Calculations on WB₂ [R3̄m, #166] with DFT (r2SCAN) (remark: without LO-TO splitting) yield a highest phonon wavenumber at q = 0 (without LO–TO splitting) of 919 cm^-1.
With DFT (PBEsol), we obtain for FrLi₃S₂ [P3̄m1, #164] (-1% (101̄0) biaxial strain) (remark: without LO-TO splitting) a highest phonon wavenumber at q = 0 (without LO–TO splitting) of 663 cm^-1.
With PET-OMAD-S (machine-learned potential), we obtain for InGa₂P₂Sb [Imm2, #44] (-0.75% uniaxial strain parallel to [010]) (remark: without LO-TO splitting) a highest phonon wavenumber at q = 0 (without LO–TO splitting) of 330 cm^-1.
With r2SCAN+rVV10, we obtain for SnGe₃S₄ [Pm, #6] (remark: without LO-TO splitting) a highest phonon wavenumber at q = 0 (without LO–TO splitting) of 328 cm^-1.
With r2SCAN+rVV10, we obtain for ScSbS3 [P21/m] (remark: without LO-TO splitting) a highest phonon wavenumber at q = 0 (without LO–TO splitting) of 331 cm^-1.
Calculations on MgCd3SSe3 [R3m] (-1% biaxial strain in the (0001) plane) with PET-OMat-S (machine-learned potential) (remark: without LO-TO splitting) yield a highest phonon wavenumber at q = 0 (without LO–TO splitting) of 297 cm^-1.
With DFT (PBEsol), we obtain for In₅Ga₂Sb₇ [R3m, #160] (remark: without LO-TO splitting) a highest phonon wavenumber at q = 0 (without LO–TO splitting) of 210 cm^-1.
With vdW-DF-cx, we obtain for Sr₂AuCu [Fm3̄m, #225] (remark: without LO-TO splitting) a highest phonon wavenumber at q = 0 (without LO–TO splitting) of 140 cm^-1.
Calculations on Pt₇Sn [Fm3̄m, #225] with HSE12s (remark: without LO-TO splitting) yield a highest phonon wavenumber at q = 0 (without LO–TO splitting) of 191 cm^-1.
Calculations on BaGeAs₂O₈ [C2/m, #12] ((001) in-plane biaxial strain of -3%, no out-of-plane cell relaxation) with DFT (r2SCAN) (remark: without LO-TO splitting) yield a highest phonon wavenumber at q = 0 (without LO–TO splitting) of 960 cm^-1.
With MACE-MPA-0 (machine-learned potential), we obtain for ScZrBi [P4/nmm] (remark: without LO-TO splitting) a highest phonon wavenumber at q = 0 (without LO–TO splitting) of 200 cm^-1.
With r2SCANh, we obtain for Mg2CdZnSi3As6S [P1] (remark: without LO-TO splitting) a highest phonon wavenumber at q = 0 (without LO–TO splitting) of 412 cm^-1.
Calculations on NaAg₄Cl₅ [I4/mmm, #139] (under uniaxial strain of +1.5% in the [001] direction, other dimensions fixed) with GFN1-xTB (tight binding) (remark: without LO-TO splitting) yield a highest phonon wavenumber at q = 0 (without LO–TO splitting) of 220 cm^-1.
With r2SCAN+rVV10, we obtain for Ba₂HfS₄ [I4/mmm, #139] (remark: without LO-TO splitting) a highest phonon wavenumber at q = 0 (without LO–TO splitting) of 371 cm^-1.
With DFT (r2SCAN), we obtain for TiMnCoSn [F-43m] (+3% biaxial strain in the (001) plane) (remark: without LO-TO splitting) a highest phonon wavenumber at q = 0 (without LO–TO splitting) of 274 cm^-1.
With PET-MAD-S 1.6 (machine-learned potential), we obtain for Cu2ZnSiS2Te2 [C2] (remark: without LO-TO splitting) a highest phonon wavenumber at q = 0 (without LO–TO splitting) of 442 cm^-1.